## orthorhombic gadolinium oxynitrate [Cmme, No. 67]
r²SCAN+rVV10 results
formation enthalpy: -1.8 eV per atom

## FeB-type hafnium monosilicide
PBEsol results
formation enthalpy: -0.9 eV per atom
expt.: formation enthalpy = -142 kJ/mol (298 K)

## monoclinic Zn4Ag3Cu2 [C2/m, No. 12]
r2SCAN results
formation enthalpy: 0.0 eV per atom

## orthorhombic Ir2RhMg3YGd2 [Amm2, No. 38]
r2SCAN results
formation enthalpy: -0.7 eV per atom